Simulation summary

Formula  Symmetry  Case  Method  Remark  Result
HoTaO4  C2/c  Ta on Ho's site  r²SCAN with HSE06 band edges  further charges may be stable  emission width at 300 K (hole capture at charge +1) 0.65 eV
CsNb4Br11  Pmma  S on Br's site, site 4j at 0.09 0.5 0.22  r²SCAN+rVV10 with HSE06 band edges  -  emission width at 300 K (hole capture at charge -1) 0.29 eV
Al$_2$AsSb  #122  O replacing As ($\mathrm{O_{As}}$)  r²SCAN+rVV10 with HSE06 band edges  further charges may be stable  emission width at 300 K (hole capture at charge 0) 0.38 eV
YAG (YAG)  -  Al interstitial ($\mathrm{Al_{i}}$)  DD-RSH-CAM  further charges may be stable  emission width at 300 K (hole capture at charge +2) 0.97 eV
SrCrO4  I41/a  La on Sr's site  r²SCAN with HSE06 band edges  further charges may be stable  emission width at 300 K (hole capture at charge 0) 0.65 eV
gallium phosphide  -  O replacing P ($\mathrm{O_{P}}$)  r²SCAN with HSE06 band edges  -  emission width at 300 K (hole capture at charge 0) 0.22 eV
As$_3$Mg$_2$PSn$_2$  #5  Cr replacing Sn ($\mathrm{Cr_{Sn}}$)  r²SCAN+rVV10 with HSE06 band edges  -  emission width at 300 K (hole capture at charge -1) 0.23 eV
β-ZnP2  P21/c  P vacancy, site 4e at 0.38 0.57 0.72  DD-RSH-CAM  further charges may be stable  emission width at 300 K (electron capture at charge +1) 0.22 eV
CaFe2O4-type strontium yttrium oxide  -  missing O atom ($\mathrm{v_{O}}$), on the 4c site with fractional coordinates (0.49, 0.25, 0.28)  HSE06  further charges may be stable  emission width at 300 K (hole capture at charge +1) 0.60 eV
Li3AlN2  Ia-3  Li vacancy  r²SCAN with HSE06 band edges  further charges may be stable  emission width at 300 K (electron capture at charge 0) 0.51 eV
Zn5TeSe4  I-4m2  Zn vacancy, site 4e at 0 0 0.19  r²SCAN with HSE06 band edges  further charges may be stable  emission width at 300 K (electron capture at charge -1) 0.27 eV
HfO2  Pca21  V on Hf's site  HSE06  -  emission width at 300 K (electron capture at charge 0) 0.82 eV